Simulation summary

monoclinic Ba2ZnO3 (space group C2/c), point defect Li_Zn, in the growth regime where the defect forms most readily; r2SCAN with HSE06 band edges (remark: further charges may be stable); formation energy (charge -1, Fermi level at VBM) 1.64 eV
4BS (Pb5O4(SO4)), point defect Cl_O, 4e site at (0.14, 0.67, 0.21), most favorable growth conditions for the defect; r2SCAN with HSE06 band edges (remark: further charges may be stable); formation energy (charge +1, Fermi level at VBM) -1.33 eV; formation energy (charge 0, Fermi level at VBM) 1.68 eV
CuAlBr4 (space group P-42c), interstitial Br, in equilibrium with the phases into which the crystal would decompose; r2SCAN+rVV10 with HSE06 band edges; formation energy (charge 0, Fermi level at VBM) 1.81 eV; formation energy (charge -1, Fermi level at VBM) 3.56 eV
B1 CaO, point defect N_O, in the growth regime where the defect forms most readily; r2SCAN with HSE06 band edges; formation energy (charge 0, Fermi level at VBM) 1.18 eV; formation energy (charge -1, Fermi level at VBM) 3.63 eV
monoclinic Sr4Cu2O7 (space group P21/c), point defect Cu_i, reservoirs: phases into which the host would decompose; r2SCAN with HSE06 band edges (remark: further charges may be stable); formation energy (charge +1, Fermi level at VBM) 0.95 eV
tetragonal Mg2ZnN2 (space group I4/mmm), point defect Li_Mg, reservoirs: phases into which the host would decompose; r2SCAN with HSE06 band edges; formation energy (charge 0, Fermi level at VBM) 2.01 eV; formation energy (charge -1, Fermi level at VBM) 2.09 eV
hexagonal WSeS (space group P-6m2), point defect F_S, in the growth regime where the defect forms most readily; r2SCAN+rVV10 with HSE06 band edges; formation energy (charge +1, Fermi level at VBM) 1.52 eV; formation energy (charge 0, Fermi level at VBM) 1.90 eV; formation energy (charge -1, Fermi level at VBM) 3.15 eV
stannite Cu2CdSnS4 (space group I-42m), point defect V_S, in the growth regime where the defect forms most readily; r2SCAN with HSE06 band edges (remark: further charges may be stable); formation energy (charge 0, Fermi level at VBM) 0.90 eV
wurtzite-stannite Cu2MgSiS4, point defect V_Si, in the growth regime where the defect forms most readily; r2SCAN with HSE06 band edges; formation energy (charge +1, Fermi level at VBM) 3.66 eV; formation energy (charge -3, Fermi level at VBM) 8.58 eV; formation energy (charge -4, Fermi level at VBM) 11.32 eV
sulvanite Cu3NbS4 (space group P-43m), Nb on Cu's site, in the growth that favours it most; r2SCAN with HSE06 band edges; formation energy (charge +1, Fermi level at VBM) 1.97 eV; formation energy (charge 0, Fermi level at VBM) 3.25 eV; formation energy (charge -1, Fermi level at VBM) 5.42 eV; formation energy (charge -2, Fermi level at VBM) 8.52 eV
MgHg3S4 (space group P-43m), interstitial S, in the growth that favours it most; r2SCAN+rVV10 with HSE06 band edges (remark: further charges may be stable); formation energy (charge +4, Fermi level at VBM) -0.53 eV; formation energy (charge +3, Fermi level at VBM) -0.32 eV; formation energy (charge +2, Fermi level at VBM) -0.13 eV; formation energy (charge +1, Fermi level at VBM) 0.68 eV; formation energy (charge 0, Fermi level at VBM) 1.27 eV
rhombohedral Al4C3 (space group R-3m), point defect N_C, Wyckoff position 6c at (0, 0, 0.22), growth conditions giving the defect its lowest formation energy; r2SCAN with HSE06 band edges (remark: further charges may be stable); formation energy (charge +1, Fermi level at VBM) -1.14 eV; formation energy (charge 0, Fermi level at VBM) 0.99 eV
spinel Sn3N4 (space group Fd-3m), interstitial H, in the growth that favours it most; r2SCAN with HSE06 band edges; formation energy (charge +1, Fermi level at VBM) -0.50 eV; formation energy (charge 0, Fermi level at VBM) 1.13 eV
cubic Ca6HfO8 (space group Fm-3m), point defect Hf_i, in the growth regime where the defect forms most readily; r2SCAN with HSE06 band edges (remark: further charges may be stable); formation energy (charge -2, Fermi level at VBM) 15.55 eV; formation energy (charge -4, Fermi level at VBM) 28.23 eV
hexagonal GeSb2Te4, point defect V_Sb, in the growth regime where the defect forms most readily; r2SCAN+rVV10 with HSE06 band edges; formation energy (charge 0, Fermi level at VBM) 0.66 eV; formation energy (charge -1, Fermi level at VBM) 0.66 eV; formation energy (charge -2, Fermi level at VBM) 0.67 eV; formation energy (charge -3, Fermi level at VBM) 0.68 eV
tetragonal SnF4 (space group I4/mmm), point defect Ga_Sn, in the growth regime where the defect forms most readily; r2SCAN+rVV10 with HSE06 band edges (remark: further charges may be stable); formation energy (charge 0, Fermi level at VBM) 1.24 eV; formation energy (charge -1, Fermi level at VBM) 4.08 eV
orthorhombic Cs5Nb2S4Cl9 (space group Immm), point defect V_Cs, Wyckoff position 2a at (0, 0, 0), chemical potentials most favourable to the defect; r2SCAN+rVV10 with HSE06 band edges (remark: further charges may be stable); formation energy (charge 0, Fermi level at VBM) 0.35 eV; formation energy (charge -1, Fermi level at VBM) 1.31 eV
orthorhombic Sn2O(CN2) (space group Pccn), point defect Si_N, reservoirs: phases into which the host would decompose; r2SCAN with HSE06 band edges; formation energy (charge +3, Fermi level at VBM) 3.77 eV; formation energy (charge +2, Fermi level at VBM) 4.61 eV; formation energy (charge 0, Fermi level at VBM) 6.90 eV; formation energy (charge -1, Fermi level at VBM) 7.77 eV
tetragonal Ca2Ge7O16 (space group P-4b2), point defect Pm_Ca, in the growth regime where the defect forms most readily; r2SCAN with HSE06 band edges (remark: further charges may be stable); formation energy (charge +1, Fermi level at VBM) -3.38 eV
Cu2HgGeTe2Se2 (space group C2), Hg vacancy, in the growth that favours it most; r2SCAN+rVV10 with HSE06 band edges; formation energy (charge 0, Fermi level at VBM) 1.02 eV; formation energy (charge -1, Fermi level at VBM) 1.08 eV; formation energy (charge -2, Fermi level at VBM) 1.33 eV
orthorhombic Bi3GaS6 (space group Cmc21), point defect S_i, in the growth regime where the defect forms most readily; r2SCAN+rVV10 with HSE06 band edges (remark: further charges may be stable); formation energy (charge +4, Fermi level at VBM) -2.80 eV; formation energy (charge +3, Fermi level at VBM) -1.94 eV; formation energy (charge +2, Fermi level at VBM) -1.27 eV; formation energy (charge +1, Fermi level at VBM) 0.34 eV; formation energy (charge 0, Fermi level at VBM) 0.92 eV; formation energy (charge -1, Fermi level at VBM) 3.20 eV
tetragonal YOF, point defect N_O, in the growth regime where the defect forms most readily; r2SCAN with HSE06 band edges; formation energy (charge +3, Fermi level at VBM) -3.19 eV; formation energy (charge +2, Fermi level at VBM) -1.86 eV; formation energy (charge 0, Fermi level at VBM) 2.37 eV; formation energy (charge -1, Fermi level at VBM) 4.69 eV
triclinic CuP10 (space group P-1), point defect Se_P, 2i site at (0.25, 0.91, 0.55), under the growth conditions most favorable for the defect; r2SCAN+rVV10 with HSE06 band edges; formation energy (charge +1, Fermi level at VBM) 0.15 eV; formation energy (charge 0, Fermi level at VBM) 1.37 eV; formation energy (charge -1, Fermi level at VBM) 2.83 eV
trigonal BaTa2O6 (space group P-31m), point defect O_i, in the growth regime where the defect forms most readily; r2SCAN with HSE06 band edges (remark: further charges may be stable); formation energy (charge 0, Fermi level at VBM) 1.82 eV; formation energy (charge -1, Fermi level at VBM) 4.50 eV; formation energy (charge -2, Fermi level at VBM) 7.20 eV
rhombohedral Sr6YRh(BO3)6 (space group R-3), point defect V_Rh, in the growth regime where the defect forms most readily; r2SCAN with HSE06 band edges (remark: further charges may be stable); formation energy (charge +1, Fermi level at VBM) 4.70 eV; formation energy (charge -1, Fermi level at VBM) 6.22 eV; formation energy (charge -2, Fermi level at VBM) 6.30 eV; formation energy (charge -3, Fermi level at VBM) 7.73 eV
rhombohedral Bi3InO6 (space group R-3), point defect Bi_In, 3b site (0, 0, 0.5), under growth conditions most favorable to the defect; r2SCAN with HSE06 band edges (remark: further charges may be stable); formation energy (charge 0, Fermi level at VBM) 0.07 eV
Ca2Ge (space group Pnma), B on Ge's site, in the growth that favours it most; r2SCAN with HSE06 band edges; formation energy (charge 0, Fermi level at VBM) 1.77 eV; formation energy (charge -1, Fermi level at VBM) 2.11 eV
tetragonal scheelite LuNbO4, point defect Mg_Lu, in the growth regime where the defect forms most readily; r2SCAN with HSE06 band edges; formation energy (charge -1, Fermi level at VBM) 3.21 eV
monoclinic BaAsSe3 (space group P21/c), point defect Br_Se, 4e site at (0.13, 0.19, 0.95), most favorable growth conditions for the defect; r2SCAN+rVV10 with HSE06 band edges (remark: further charges may be stable); formation energy (charge +1, Fermi level at VBM) 0.08 eV; formation energy (charge 0, Fermi level at VBM) 1.26 eV; formation energy (charge -1, Fermi level at VBM) 2.44 eV
triclinic PtSi3P2 (space group P1), point defect C_P, Wyckoff position 1a at (0.94, 0.56, 0.6), chemical potentials most favourable to the defect; r2SCAN with HSE06 band edges; formation energy (charge 0, Fermi level at VBM) 2.26 eV; formation energy (charge -1, Fermi level at VBM) 2.27 eV
tetragonal CuGa2AsSe2 (space group I-4m2), point defect Ga_Cu, in the growth regime where the defect forms most readily; r2SCAN with HSE06 band edges; formation energy (charge +2, Fermi level at VBM) -0.10 eV; formation energy (charge +1, Fermi level at VBM) 0.75 eV; formation energy (charge 0, Fermi level at VBM) 1.63 eV
Cu2InAlS4 (space group I-42m), In vacancy, in the growth that favours it most; r2SCAN with HSE06 band edges (remark: further charges may be stable); formation energy (charge +1, Fermi level at VBM) 3.01 eV; formation energy (charge 0, Fermi level at VBM) 3.07 eV; formation energy (charge -1, Fermi level at VBM) 3.37 eV; formation energy (charge -3, Fermi level at VBM) 5.12 eV